hexagonal Pt2Te (P63/mmc, hexagonal) | HSE06 | volume of the conventional unit cell (6 atoms) 115.5 Å³ | volume per atom 19.25 Å³
TiO2-II (Pbcn) | r²SCAN | unit cell volume 122.5 Å³ | number of formula units Z 4